Simulation summary

| crystal | space group | functional | energy above the convex hull [meV/atom] | E_coh [eV atom⁻¹] | N(EF) [per eV per atom] | Sommerfeld constant without mass enhancement [mJ/(mol K²)] | density [g/cm^3] | formation enthalpy with spin-orbit coupling [eV atom⁻¹] |
|---|---|---|---|---|---|---|---|---|
| tetragonal Mn1 Pt2 | #141 | r2SCAN | 1 | 5.46 | 0.35 | 2.49 | 16.51 | -0.575 |